{"formula": "Lu6TeS12", "sg": "R-3", "xc": "SOGGA", "cell volume V (hexagonal axes, 57 atoms) [Å³]": 1240, "volume per atom [Å³]": 21.75}
{"formula": "InAlO₃", "sg": "I4/mcm", "xc": "SCAN", "unit-cell volume [Å³]": 196.5, "number of formula units Z": 4}
{"formula": "Pb₂ZnCl₆", "sg": "I4/mmm", "xc": "rVV10", "unit cell volume (18 atoms) [Å³]": 439.0, "volume per atom [Å³]": 24.39}
{"formula": "YScCo₂Ge₂", "sg": "P3̄m1", "xc": "r2SCAN", "conventional cell volume (Z = 1) [Å³]": 101.9}